Computed values

crystal  symmetry  theory  result
V₂Ti  Fd3̄m  MEAM (force field)  unit cell volume 359.0 Å³; number of atoms in the cell 24
AgLa₂Si  Fm3̄m  SG4  conventional cell volume 404.9 Å³; number of formula units Z 4; volume per atom 25.30 Å³
InLu₂Si₂  Immm  r²SCAN  volume of the unit cell 204.4 Å³; number of formula units Z 2; volume per atom 20.44 Å³
ScCrS3  R3c  r²SCAN  cell volume V (hexagonal axes) 572.1 Å³; number of atoms in the cell 30; volume per atom 19.07 Å³
Cu2Ta3HS6  P63/mcm  r2SCAN+rVV10  unit cell volume 366.7 Å³; number of formula units Z 2
V₇CoCu₈O₃₂  Fmm2  r2SCAN+U+rVV10  unit-cell volume (Z = 4) 2041 Å³
Pd₃Pt₃CoMn  P4̄m2  GGA-PBE  unit-cell volume (Z = 1) 118.7 Å³
InS  P3̄m1  r2SCAN+D3(BJ)  unit cell volume 105.4 Å³; number of atoms in the cell 4